Calculated properties

## Zn₂MnAlO₄(OH)₆ [P31m]
r2SCAN meta-GGA results
volume of the unit cell: 225.2 Å³
number of atoms in the cell: 20
volume per atom: 11.26 Å³

## HfZr2TiO8 [P-42m]
vdW-DF3-opt2 results
unit cell volume: 130.0 Å³
number of formula units Z: 1

## K3SrFeO3 [Cmcm]
r2SCAN meta-GGA results
cell volume V (32 atoms): 659.2 Å³
volume per atom: 20.60 Å³

## CsV₂F₇ [C2]
r2SCAN+U results
unit-cell volume: 660.0 Å³
number of atoms in the cell: 40
volume per atom: 16.50 Å³

## CuSiSO₂ [Pmc2₁]
rVV10 results
unit-cell volume: 148.1 Å³
number of formula units Z: 2

## Mo4Ag3 [Fmmm]
r2SCAN meta-GGA results
cell volume (28 atoms): 452.5 Å³
volume per atom: 16.16 Å³

## KB₄CN₃ [P6̄m2]
r2SCAN meta-GGA results
cell volume: 121.0 Å³
number of atoms in the cell: 9

## RuCuAl12 [Amm2]
GGA-PBE results
unit cell volume (28 atoms): 447.9 Å³

## SrCaTi₂O₆ [P4/mmm]
PET-MAD-S 1.6 (machine-learned potential) results
cell volume V (10 atoms): 116.6 Å³

## Co₄NiPtGa₆ [I4/mmm]
HSE06 hybrid DFT results
unit-cell volume (24 atoms): 291.5 Å³

## La2SeS3 [Pc]
GGA-PBEsol results
unit-cell volume: 273.3 Å³
number of formula units Z: 2
volume per atom: 22.77 Å³

## LaSiGeTaO8 [I-4m2]
PET-OMAD-S (machine-learned potential) results
unit cell volume: 295.2 Å³
number of formula units Z: 2